Simulation summary

formula & space group & method & calculated E$_{g}$^SOC [eV] \\
\hline
Bi2Sn3Te6 & R3m & r²SCAN+rVV10 & 0.00 \\